DFT-r2SCAN gives BaCu9Si4 (I4/mcm) an interband imaginary permittivity ε″ at 3 eV of 14 and an interband imaginary permittivity ε″ at 5 eV of 6.6.
DFT-r2SCAN gives Ti8C4N3 (C2/m) an interband imaginary permittivity ε″ at 3 eV of 12 and an interband imaginary permittivity ε″ at 5 eV of 11.
DFT-r2SCAN gives Sr2CuGa3Al4 (P-4m2) an interband imaginary permittivity ε″ at 3 eV of 22 and an interband imaginary permittivity ε″ at 5 eV of 5.6.
DFT-r2SCAN predicts that Au3In4 (C2/m) has an interband imaginary permittivity ε″ at 3 eV of 7.8 and an interband imaginary permittivity ε″ at 5 eV of 3.5.
r2SCAN+rVV10 gives Ca2Au2Bi (P4/mbm) an interband imaginary permittivity ε″ at 3 eV of 9.3 and an interband imaginary permittivity ε″ at 5 eV of 4.4.
DFT-r2SCAN predicts that Mn2Pd4GaSn (R-3m) has an interband imaginary permittivity ε″ at 0.5 eV of 92, an interband imaginary permittivity ε″ at 0.75 eV of 31, an interband imaginary permittivity ε″ at 1 eV of 17, an interband imaginary permittivity ε″ at 1.25 eV of 8.8, an interband imaginary permittivity ε″ at 1.5 eV of 8.3 and an interband imaginary permittivity ε″ at 2 eV of 7.5.
DFT-r2SCAN gives La8PdSn2 (C2/m) an interband imaginary permittivity ε″ at 3 eV of 12 and an interband imaginary permittivity ε″ at 5 eV of 5.4.
DFT-r2SCAN predicts that Ag5Au12Al2 (Immm) has an interband imaginary permittivity ε″ at 0.5 eV of 148, an interband imaginary permittivity ε″ at 0.75 eV of 64, an interband imaginary permittivity ε″ at 1 eV of 32, an interband imaginary permittivity ε″ at 1.25 eV of 16, an interband imaginary permittivity ε″ at 1.5 eV of 9.5 and an interband imaginary permittivity ε″ at 2 eV of 4.2.